SbVSe₄ [P2/m], 2D slab, 1-layer by PBE+D3(BJ) → cleavage energy 0.5 J/m²
inverse perovskite La₃SnN by DFT (PBE) → net magnetization 0.0 μB/atom
Tl₂PbHgSe₄ [I222] by r²SCAN+rVV10 → mass density 8.92 g/cm3, formation energy ΔEcp relative to the most competing phases 74 meV/atom, cohesive energy (E_coh) 2.76 eV atom⁻¹
NbSSe [R3m], 2D slab, 1-layer by PBE+D3(BJ) → cleavage energy 0.6 J/m²
BiSbTe₃ [R3m] by r²SCAN+rVV10 → formation energy -0.2 eV atom⁻¹
W₂Si₃ [I4/mmm], at the lattice parameters of W₂Al₃ by DFT (PBEsol) → ρ0 × λ (∥ c) 9.911 10⁻¹⁶ Ω m²
Cu(111) at 400 °C and 100 Pa by PBE → E_exch with layer 2 (minimum) 0.00 eV, energy barrier for O + H 1.13 eV, log₁₀(t_clean/s) -2.26
NiCuSn [I4mm] by DFT (PBEsol) → min. optical phonon freq. at Γ (imag. as negative) 140.3 1/cm
Pb₂TiSnO₆ [R3m] by HSE06 hybrid DFT → calculated bandgap 3.8 eV
NdZnAsO [P4/nmm] by r2SCAN meta-GGA → mass density 6.78 g/cm3, formation energy ΔEcp relative to the most competing phases -92 meV/atom
Li₂ThCl₆ [P312] by time-dependent LDA → main peak position of the TDDFT energy-loss function 23.1 eV
Al₃Ga₃As₂Sb₄ [Pm], periodic 1/1 multilayer by revPBE+D3(BJ) (remark: doubtful: it includes the strain energy of another functional's geometry) → formation energy -0.1 eV atom⁻¹
LiInF₄ [Pbcn] by r2SCAN meta-GGA → formation energy -3.0 eV atom⁻¹
LuAuO2 [P63/mmc] by r2SCAN meta-GGA → r2SCAN-calculated ε_inf 5.44
NaMg(CO₃)F [P6̄] by r2SCAN meta-GGA → formation energy -2.4 eV atom⁻¹
Ni5Au7AgIn3 [Amm2], As substituting for In (next to 10 Au and 2 Ni), 1 in 6 by DFT (PBEsol) → substitution energy 1.1 eV